AlGa9Mg2 in P4/mmm / r²SCAN / Drude plasma frequency 9.24 eV / rms electron group velocity at EF 12.9 ×10⁵ m/s / electrical resistivity times electron MFP 7.79 ×10⁻¹⁶ Ω m² / ωp,min 8.52 eV / maximum plasma frequency 9.57 eV / ρ0λ along the best axis 7.23 ×10⁻¹⁶ Ω m²
LiNbO3-type SnMgO3 / r2SCAN+rVV10 / B0 179 GPa
CrSrNaH6 in F-43m / r²SCAN / EFG asymmetry (Cr) 0.00 / absolute value of eQV_zz/h at the chromium nucleus 0.033 MHz / frequency of the uppermost Cr NQR line 0.017 MHz / EFG Vzz (H) 0.60 ×10²¹ V/m² / EFG asymmetry (H) 0.34 / absolute value of eQV_zz/h at the hydrogen nucleus 0.041 MHz
PdCaSb2 in Cmcm / r2SCAN+rVV10 / Fermi-level density of states g(EF) in the presence of SOC 0.35 per eV per atom
CdHgS2 in P3m1 / an optimally tuned hybrid with spin-orbit coupling / computed E_gap 1.45 eV
FeAsO in P21/c / r²SCAN (remark: has imaginary modes) / most negative phonon frequency -12 cm^-1
Pt2NiCuO6 in Cmmm / r2SCAN+U / electron effective mass me* along the a direction 3.1 mₑ / electron effective mass along the b axis 3.1 mₑ / conduction-band effective mass along c 6.4 mₑ
SbSe2 in C2/m / r2SCAN+rVV10 shifted to the HSE06 gap / principal refractive index at 589 nm (9° from a) 3.52 / refractive index at 589 nm for light polarized nearly perpendicular to the ab plane 4.62 / refractive index for 589 nm light polarised parallel to the b-axis 4.95
beta-Ga2O3 in C2/m, (Li_Ga–C_O) defect complex / HSE06 (remark: C_O–Li_Ga(-2) has rearranged away from the named sites) / total magnetic moment in charge state -2 0 μ_B
Tc5Ge2As2 in C2/m / PBEsol / average volume per atom 15.6 Å3/atom
α-Al2O3 in R-3c, interstitial Na, in the growth that favours it most / r2SCAN with HSE06 band edges (remark: further charges may be stable) / defect formation energy E^f for a mid-gap Fermi level 3.58 eV
IrEuSi3 in I4mm, Mössbauer hyperfine parameters of 193Ir / r²SCAN / chemical isomer shift of Ir relative to iridium metal 0.84 mm/s
15R-MnBaO3 / r2SCAN+U / Mn–O nearest-neighbor distance 1.88 Å / Ba–O nearest-neighbor distance 2.84 Å
LiNbO3-type SnZnO3 in R3c / HSE06 / lattice thermal conductivity (LTC) along the highest-LTC direction, HSE06-BTE, 300 K 8.51 W m⁻¹ K⁻¹ / κL enhancement of the isotopically pure crystal over natural abundance at 300 K in HSE06 1.22 %
Na4LiPa3Te8 in R-3m / r2SCAN+rVV10 / Li–Te nearest-neighbor distance 3.08 Å / Pa–Te nearest-neighbor distance 3.09 Å / Na–Te nearest-neighbor distance 3.18 Å
In3ScO6 in R3 / r2SCAN+rVV10, averaged at 300 K / average hole effective mass 3.16 mₑ